DFT results

* PdTi<sub>2</sub>N (P6<sub>3</sub>/mmc): GGA-PBEsol lowest optical-branch frequency at the BZ center (negative for an imaginary mode) 60.15 cm-1, ρ<sub>ph</sub>(300 K) in the ab plane 27.46 uOhm cm, phonon-induced electrical resistivity in the c direction at 300 K 40.78 uOhm cm, electron-phonon coupling constant λ 0.448, electronic mean free path at T = 300 K 4.039 nm
* CaSbCl<sub>6</sub> (C2/m): HSE06 maximum absolute site-projected moment within Sb spheres 0.19 μB, maximum absolute site-projected moment within Cl spheres 0.11 μB
* ZrCaO<sub>3</sub> (R-3c): r2SCAN+D3(BJ) (remark: without LO-TO splitting) maximum zone-center phonon frequency (no LO-TO splitting) 801 cm-1
* CdScCsCl<sub>6</sub> (P312), (11-20)-oriented surface, 6.7 Å thick layer: MS-PBEl surface ionization potential 7.6 eV
* In<sub>9</sub>Cu<sub>2</sub>Ba<sub>3</sub> (Immm): r²SCAN C<sub>abs</sub>/V of a small sphere in water (400–700 nm) 15 μm²/μm³, C<sub>abs</sub>/V of a small sphere in water (700–1350 nm) 4.6 μm²/μm³
* WTaC<sub>2</sub> (P-6m2), (11-20)-oriented surface, 7.4 Å thick layer: HSEsol electron work function 4.5 eV
* WCaBa<sub>2</sub>O<sub>6</sub> (I4/m), V<sub>Ba</sub> defect, Δμ at the growth limit of lowest defect ΔH<sub>f</sub>: r2SCAN with HSE06 band edges (remark: further charges may be stable) formation energy at the VBM for charge state +4 2.28 eV, formation energy at the VBM for charge state 0 3.59 eV, formation energy at the VBM for charge state -1 4.22 eV, formation energy at the VBM for charge state -2 5.43 eV
* ZrHfSc<sub>4</sub> (C2/c): r²SCAN average Bader volume of Sc 20.1 Å^3, average Bader volume of Hf 35.0 Å^3, average Bader volume of Zr 29.6 Å^3
* GaCr<sub>2</sub>C (P6<sub>3</sub>/mmc): r²SCAN electric field gradient V<sub>zz</sub> at Cr 1.28 ×10²¹ V/m², η<sub>Q</sub>(Cr) 0.00, absolute value of the nuclear quadrupole coupling constant of chromium 4.64 MHz, highest Cr NQR frequency 2.32 MHz, electric field gradient V<sub>zz</sub> at Ga -14.9 ×10²¹ V/m², η<sub>Q</sub>(Ga) 0.00
* MoGa<sub>2</sub>O<sub>6</sub> (P4<sub>2</sub>/mnm), Zn<sub>i</sub> defect: r²SCAN (remark: with the framework broken) Zn–host binding energy for a single guest atom 0.67 eV
* GdTlS<sub>2</sub> (R-3m), calculated at 300 K: r2SCAN+rVV10 lattice thermal conductivity κ<sub>L</sub> in the a direction 2.5 W m⁻¹ K⁻¹, κ<sub>ph</sub> ∥ b 2.5 W m⁻¹ K⁻¹, κ<sub>L</sub> along c 1.5 W m⁻¹ K⁻¹
* Zn<sub>3</sub>AuRh<sub>2</sub>Zr<sub>3</sub> (P-62m): r²SCAN 4d orbital population per Zr atom (occupied states) 3.2, band center ε_4d − E<sub>F</sub> of occupied Zr states -2.29 eV, 4d orbital population per Rh atom (occupied states) 8.4, band center ε_4d − E<sub>F</sub> of occupied Rh states -2.95 eV, 5d orbital population per Au atom (occupied states) 9.7, band center ε_5d − E<sub>F</sub> of occupied Au states -5.33 eV
* Ca<sub>2</sub>RbCl<sub>5</sub> (Immm), +2.4% shear deformation between [010] and [100]: HSE06 lowest optical-branch frequency at the BZ center (negative for an imaginary mode) 32.48 cm-1
* RuCo<sub>5</sub>Mn<sub>6</sub> (Immm): r²SCAN mean atoms-in-molecules (AIM) charge on Mn 0.50 e, mean atoms-in-molecules (AIM) charge on Co -0.44 e, mean atoms-in-molecules (AIM) charge on Ru -0.81 e
* La5AuAl19 (I4mm): r²SCAN ε<sub>2</sub>^inter(3 eV) 19, ε<sub>2</sub>^inter(5 eV) 7.1
* InTiCo<sub>2</sub> (P4/mmm): r²SCAN unscreened Drude plasma energy 3.57 eV, lowest of the three principal unscreened plasma energies 2.23 eV, lowest plasmon energy ħω_pl 14.00 eV, solar energy absorption of an opaque layer 49 %, daylight transmission at 10 nm thickness 20 %, hyperbolic bandwidth 0.07 eV
* VLi<sub>3</sub>Te<sub>4</sub> (P-43m): PET-MAD-S 1.6 (machine-learned potential) mean atomic volume 35 Å³ per atom
* Ga<sub>2</sub>LaGe<sub>2</sub> (I4/mmm): r²SCAN CIE 1976 lightness 84, colour parameter a* 1, b* 0.00, C* value in CIELAB color space 1
* Bi<sub>2</sub>Ni<sub>4</sub>Hf<sub>3</sub>Sb<sub>2</sub> (I-42m): r²SCAN incompressibility 115 GPa
* AgCuHgSnSe4 (I-4): r²SCAN formation energy with respect to competing phases -1 meV/atom, atomization energy per atom 2.89 eV/atom
* monolayer GaSe on PdTe2: r2SCAN+rVV10 unrelaxed work of adhesion 0.233 J/m2, monolayer–substrate separation 3.572 angstrom, contact work function 4.790 eV, ΔE<sub>vac</sub> on adding the sheet -0.164 eV
* PuLiNaCl<sub>5</sub> (C2/c): r2SCAN+U formation energy -2.2 eV/atom
* Ge<sub>5</sub>S<sub>2</sub>Se<sub>2</sub>Te (R3m): PET-OMat-S (machine-learned potential) (remark: without LO-TO splitting) maximum zone-center phonon frequency (no LO-TO splitting) 251 cm-1
* ZnTi<sub>5</sub>B<sub>8</sub> (P-6m2): r²SCAN mean atomic volume 10 Å³ per atom